First-principles data

compound & symmetry & functional & result \\
\hline
La3Cu2Si3 & Cmcm & r²SCAN & plasma energy 1.96 eV; rms Fermi velocity ⟨v_F²⟩^(1/2) 2.00 ×10⁵ m/s; product of resistivity and mean free path 27.8 ×10⁻¹⁶ Ω m²; minimum plasma energy ħω_p 1.44 eV; largest principal plasma frequency 2.25 eV; electrical resistivity times electron mean free path (ρ·λ) for transport along the best axis 21.5 ×10⁻¹⁶ Ω m² \\
YMg$_4$Ag$_2$ & Cmmm, no. 65 & r²SCAN & plasma energy 6.25 eV; rms Fermi velocity ⟨v_F²⟩^(1/2) 8.24 ×10⁵ m/s; product of resistivity and mean free path 10.9 ×10⁻¹⁶ Ω m²; minimum plasma energy ħω_p 5.46 eV; largest principal plasma frequency 6.61 eV; electrical resistivity times electron mean free path (ρ·λ) for transport along the best axis 9.78 ×10⁻¹⁶ Ω m² \\
Sc$_5$CoCu$_2$ & Pbam, no. 55 & r²SCAN & plasma energy 2.45 eV; rms Fermi velocity ⟨v_F²⟩^(1/2) 2.32 ×10⁵ m/s; product of resistivity and mean free path 20.2 ×10⁻¹⁶ Ω m²; minimum plasma energy ħω_p 1.73 eV; largest principal plasma frequency 3.10 eV; electrical resistivity times electron mean free path (ρ·λ) for transport along the best axis 13.9 ×10⁻¹⁶ Ω m² \\
Cs3CrCl7 & P21/c & r2SCAN+U+rVV10 & plasma energy 0.28 eV; rms Fermi velocity ⟨v_F²⟩^(1/2) 0.49 ×10⁵ m/s; product of resistivity and mean free path 346 ×10⁻¹⁶ Ω m²; minimum plasma energy ħω_p 0.21 eV; largest principal plasma frequency 0.35 eV; electrical resistivity times electron mean free path (ρ·λ) for transport along the best axis 239 ×10⁻¹⁶ Ω m² \\
Th$_4$OsRhTe$_2$ & P2/m, no. 10 & r2SCAN+rVV10 & plasma energy 2.99 eV; rms Fermi velocity ⟨v_F²⟩^(1/2) 4.44 ×10⁵ m/s; product of resistivity and mean free path 25.7 ×10⁻¹⁶ Ω m²; minimum plasma energy ħω_p 1.70 eV; largest principal plasma frequency 3.48 eV; electrical resistivity times electron mean free path (ρ·λ) for transport along the best axis 19.3 ×10⁻¹⁶ Ω m² \\
SrCaPdGa & Amm2, no. 38 & r²SCAN & plasma energy 4.12 eV; rms Fermi velocity ⟨v_F²⟩^(1/2) 5.62 ×10⁵ m/s; product of resistivity and mean free path 17.6 ×10⁻¹⁶ Ω m²; minimum plasma energy ħω_p 2.46 eV; largest principal plasma frequency 5.31 eV; electrical resistivity times electron mean free path (ρ·λ) for transport along the best axis 11.2 ×10⁻¹⁶ Ω m² \\
Y6AgZn5 & Cmmm & r²SCAN & plasma energy 3.42 eV; rms Fermi velocity ⟨v_F²⟩^(1/2) 3.52 ×10⁵ m/s; product of resistivity and mean free path 15.7 ×10⁻¹⁶ Ω m²; minimum plasma energy ħω_p 3.15 eV; largest principal plasma frequency 3.62 eV; electrical resistivity times electron mean free path (ρ·λ) for transport along the best axis 14.5 ×10⁻¹⁶ Ω m² \\
Sc$_3$PtN & Pm$\bar{3}$m, no. 221 & r²SCAN & plasma energy 3.57 eV; rms Fermi velocity ⟨v_F²⟩^(1/2) 3.79 ×10⁵ m/s; product of resistivity and mean free path 16.0 ×10⁻¹⁶ Ω m²; degree of transport spin polarisation -3 % \\
RhPt$_2$Au & P4/mmm, no. 123 & r²SCAN & plasma energy 6.39 eV; rms Fermi velocity ⟨v_F²⟩^(1/2) 5.61 ×10⁵ m/s; product of resistivity and mean free path 7.72 ×10⁻¹⁶ Ω m²; minimum plasma energy ħω_p 5.82 eV; largest principal plasma frequency 6.66 eV; electrical resistivity times electron mean free path (ρ·λ) for transport along the best axis 6.94 ×10⁻¹⁶ Ω m² \\
BaPdPtGa$_2$ & P4/nmm, no. 129 & r²SCAN & plasma energy 4.49 eV; rms Fermi velocity ⟨v_F²⟩^(1/2) 5.48 ×10⁵ m/s; product of resistivity and mean free path 14.1 ×10⁻¹⁶ Ω m²; minimum plasma energy ħω_p 2.62 eV; largest principal plasma frequency 5.17 eV; electrical resistivity times electron mean free path (ρ·λ) for transport along the best axis 10.4 ×10⁻¹⁶ Ω m² \\
Hf$_2$IrCu & P4/mmm, no. 123 & r²SCAN & plasma energy 4.24 eV; rms Fermi velocity ⟨v_F²⟩^(1/2) 4.05 ×10⁵ m/s; product of resistivity and mean free path 12.6 ×10⁻¹⁶ Ω m²; minimum plasma energy ħω_p 4.00 eV; largest principal plasma frequency 4.68 eV; electrical resistivity times electron mean free path (ρ·λ) for transport along the best axis 11.1 ×10⁻¹⁶ Ω m² \\
Sc$_2$MgRh & Fm$\bar{3}$m, no. 225 & r²SCAN & plasma energy 4.13 eV; rms Fermi velocity ⟨v_F²⟩^(1/2) 3.97 ×10⁵ m/s; product of resistivity and mean free path 11.9 ×10⁻¹⁶ Ω m² \\
La$_2$PtSe & P6$_3$/mmc, no. 194 & r2SCAN+rVV10 & plasma energy 1.56 eV; rms Fermi velocity ⟨v_F²⟩^(1/2) 3.28 ×10⁵ m/s; product of resistivity and mean free path 68.7 ×10⁻¹⁶ Ω m²; minimum plasma energy ħω_p 0.78 eV; largest principal plasma frequency 1.83 eV; electrical resistivity times electron mean free path (ρ·λ) for transport along the best axis 50.3 ×10⁻¹⁶ Ω m² \\
TaPd$_{12}$Zn$_3$ & P4/mmm, no. 123 & r²SCAN & plasma energy 3.71 eV; rms Fermi velocity ⟨v_F²⟩^(1/2) 3.11 ×10⁵ m/s; product of resistivity and mean free path 13.5 ×10⁻¹⁶ Ω m²; minimum plasma energy ħω_p 2.63 eV; largest principal plasma frequency 4.15 eV; electrical resistivity times electron mean free path (ρ·λ) for transport along the best axis 10.9 ×10⁻¹⁶ Ω m² \\
Sc$_4$ZnGa$_3$ & R$\bar{3}$m, no. 166 & r²SCAN & plasma energy 3.47 eV; rms Fermi velocity ⟨v_F²⟩^(1/2) 4.43 ×10⁵ m/s; product of resistivity and mean free path 20.9 ×10⁻¹⁶ Ω m²; minimum plasma energy ħω_p 3.30 eV; largest principal plasma frequency 3.56 eV; electrical resistivity times electron mean free path (ρ·λ) for transport along the best axis 19.8 ×10⁻¹⁶ Ω m² \\
Sr$_4$HgTl$_3$ & I4/mmm, no. 139 & r²SCAN & plasma energy 4.51 eV; rms Fermi velocity ⟨v_F²⟩^(1/2) 6.61 ×10⁵ m/s; product of resistivity and mean free path 17.4 ×10⁻¹⁶ Ω m²; minimum plasma energy ħω_p 4.30 eV; largest principal plasma frequency 4.90 eV; electrical resistivity times electron mean free path (ρ·λ) for transport along the best axis 15.6 ×10⁻¹⁶ Ω m² \\